{"formula": "orthorhombic ZnVO3", "sg": "Cmcm", "xc": "r2SCAN", "unit cell volume [Å³]": 278.1, "number of formula units Z": 4, "volume per atom [Å³]": 13.90}
{"formula": "monoclinic ordered Sn2.5Si0.5C2", "sg": "Cm", "xc": "PBEsol", "cell volume V [Å³]": 338.1, "number of atoms in the cell": 20}
{"formula": "cubic Cs2AgCeI6", "sg": "Fm-3m", "xc": "r²SCAN+U", "cell volume V (Z = 4) [Å³]": 1857, "volume per atom [Å³]": 46.42}
{"formula": "rhombohedral Mg2Cd3Te5", "sg": "R3m", "xc": "PBEsol", "unit-cell volume (hexagonal axes) [Å³]": 1015, "number of formula units Z": 3, "volume per atom [Å³]": 33.84}
{"formula": "Ga3Te2", "sg": "R-3m", "xc": "r²SCAN+rVV10", "cell volume V (hexagonal axes, Z = 12) [Å³]": 1710}
{"formula": "ErAuCu4", "sg": "F-43m", "xc": "PBEsol", "unit cell volume (24 atoms) [Å³]": 343.6}
{"formula": "trigonal K3NaFe2O8", "sg": "P-3m1", "xc": "r²SCAN+U", "volume of the unit cell [Å³]": 215.7, "number of formula units Z": 1, "volume per atom [Å³]": 15.41}
{"formula": "V6CoGa", "sg": "F4132", "xc": "r2SCAN", "unit cell volume (64 atoms) [Å³]": 821.8, "volume per atom [Å³]": 12.84}
{"formula": "cubic Rh3Ge", "sg": "Pm-3m", "xc": "PBE", "volume of the conventional unit cell (Z = 1) [Å³]": 57.21, "volume per atom [Å³]": 14.30}
{"formula": "monoclinic TaMo3N4", "sg": "C2/m", "xc": "PBEsol", "volume of the conventional unit cell (16 atoms) [Å³]": 160.2}
{"formula": "orthorhombic FeMn3B2", "sg": "Fmm2", "xc": "r2SCAN", "unit-cell volume (Z = 4) [Å³]": 203.7}
{"formula": "trigonal ordered Sn0.2Si0.8C", "sg": "P3m1", "xc": "r2SCAN", "volume of the unit cell [Å³]": 114.2, "number of atoms in the cell": 10}
{"formula": "Ba5O2(O2)3", "sg": "I4/mmm", "xc": "r2SCAN", "unit-cell volume (26 atoms) [Å³]": 481.8}
{"formula": "monoclinic Ta2VCo2Ru", "sg": "C2/m", "xc": "r²SCAN+rVV10", "cell volume [Å³]": 162.7, "number of formula units Z": 2, "volume per atom [Å³]": 13.56}
{"formula": "hexagonal Mg4Pt2GaSi", "sg": "P-6m2", "xc": "r2SCAN", "cell volume [Å³]": 138.2, "number of formula units Z": 1}
{"formula": "Na2SrCdSb2", "sg": "P-4m2", "xc": "HSE06", "conventional cell volume (6 atoms) [Å³]": 196.4}
{"formula": "rhombohedral ScSbSe2Te", "sg": "R3m", "xc": "PET-OMat-S+D3(BJ) (machine-learned potential)", "unit cell volume (hexagonal axes, 15 atoms) [Å³]": 393.4, "volume per atom [Å³]": 26.23}
{"formula": "Ca2NiO4", "sg": "Pbam", "xc": "r2SCAN", "unit-cell volume [Å³]": 161.7, "number of formula units Z": 2}
{"formula": "Rb3Cl2", "sg": "P-3m1", "xc": "PBE", "unit-cell volume [Å³]": 238.1, "number of formula units Z": 1, "volume per atom [Å³]": 47.61}
{"formula": "Ga5P2Sb3", "sg": "I-4m2", "xc": "r2SCAN", "cell volume V [Å³]": 503.4, "number of formula units Z": 2}
{"formula": "monoclinic Ba2CaGeTe4", "sg": "P2/m", "xc": "HSE06", "unit cell volume (8 atoms) [Å³]": 290.2}
{"formula": "tetragonal TaNbRu4Rh2", "sg": "P4/mmm", "xc": "PBEsol", "cell volume (8 atoms) [Å³]": 114.1}
{"formula": "t-ZrO2", "xc": "HSE06", "unit cell volume [Å³]": 67.02, "number of atoms in the cell": 6}
{"formula": "orthorhombic CsAlSeS", "sg": "Ama2", "xc": "rev-vdW-DF2", "conventional cell volume [Å³]": 581.7, "number of atoms in the cell": 16}